Calculated properties

Compound  Space group  Theory  Result
Y-Zn-In compound Y<sub>2</sub>Zn<sub>2</sub>In  #127  PBEsol  unit-cell volume (10 atoms) 219.3 Å³
Ba-Au compound BaAu<sub>4</sub>  #139  r2SCAN  unit-cell volume (10 atoms) 244.9 Å³; volume per atom 24.49 Å³
RbOH  Cmc21  r2SCAN  unit-cell volume 188.5 Å³; number of formula units Z 4
Ni₃AgN  Pm-3m  r2SCAN  unit-cell volume (Z = 1) 54.52 Å³
manganese iron cobalt germanide MnFe<sub>5</sub>CoGe  #6  r2SCAN  unit-cell volume 191.3 Å³; number of atoms in the cell 16
tetragonal Ni<sub>2</sub>BaAs<sub>2</sub>  #139  PBE  unit-cell volume 204.6 Å³; number of atoms in the cell 10
La2HfN2Se2  P-6m2  r2SCAN  unit-cell volume (7 atoms) 149.3 Å³
barium magnesium telluride Ba<sub>2</sub>MgTe<sub>3</sub>  #62  SCAN  unit-cell volume 907.7 Å³; number of atoms in the cell 24
Ti<sub>6</sub>C<sub>5</sub>O  #12  PBEsol  unit-cell volume (Z = 2) 236.3 Å³; volume per atom 9.844 Å³
lithium aluminum carbide LiAlC  #216  MS2  unit-cell volume 117.6 Å³; number of atoms in the cell 12; volume per atom 9.799 Å³
CuTl2PSe2  I-4m2  PET-OMat-S (machine-learned potential)  unit-cell volume (Z = 2) 326.7 Å³; volume per atom 27.23 Å³
GaNaK<sub>2</sub>H<sub>2</sub>F<sub>4</sub>  #139  r2SCAN+rVV10  unit-cell volume (20 atoms) 267.0 Å³